Simulation summary

Crystal, Space group, Method, Interband ε2 (0.5 eV), Interband ε2 (0.75 eV), Interband ε2 (1 eV), Interband ε2 (1.25 eV), Interband ε2 (1.5 eV), Interband ε2 (2 eV)
YMg11Au, C2/m, r2SCAN meta-GGA, 111, 71, 51, 37, 33, 21
Ho2Au2Sn, P42/mnm, r2SCAN meta-GGA, 59, 52, 44, 34, 27, 24